Simulation summary

crystal; space group; method; result
Al4SnSiS2; I-4; r2SCAN-L; "volume of the conventional unit cell 367.9 Å³; number of formula units Z 2"
ScGe2SbSe5; Cm; DFT-PBEsol; volume of the conventional unit cell (Z = 2) 434.7 Å³
CoAgCu; Imm2; EAM (force field); "volume of the conventional unit cell 82.08 Å³; number of formula units Z 2; volume per atom 13.68 Å³"
Sb(SH)S; Pnma; r2SCAN+rVV10; volume of the conventional unit cell (Z = 4) 323.4 Å³
SrAlSn; P-6m2; DFT-PBEsol; "volume of the conventional unit cell 84.68 Å³; number of formula units Z 1"
Ga5B3N6As2; P3m1; MACE-MPA-0 (machine-learned potential); "volume of the conventional unit cell 192.2 Å³; number of atoms in the cell 16"
CaLaAl4; F-43m; DFT-HSE06; "volume of the conventional unit cell 529.2 Å³; number of formula units Z 4"
Ba4RhAsBrCl; P2/m; DFT-PBEsol; volume of the conventional unit cell (8 atoms) 274.2 Å³
Ni4RuAl5; P4/mmm; DFT-r2SCAN; volume of the conventional unit cell (Z = 1) 121.0 Å³
CsPbBr3; R-3c; DFT-PBEsol; "volume of the conventional unit cell (hexagonal axes) 1184 Å³; number of atoms in the cell 30"
Fe4CoNi3; I4/mmm; PET-OMat-S (machine-learned potential); "volume of the conventional unit cell (Z = 2) 179.6 Å³; volume per atom 11.23 Å³"
CuZrSbO5; P21/c; r2SCAN+rVV10; volume of the conventional unit cell (32 atoms) 369.9 Å³